formula; symmetry; functional; absolute Raman scattering efficiency of the strongest line [×10⁻⁹ per cm per sr]; Raman scattering efficiency integrated over the whole spectrum [×10⁻⁹ per cm per sr]
TiRh3; Pm-3m; DFT-r2SCAN; 0; 0
B2 ScMg; -; DFT-r2SCAN; 0; 0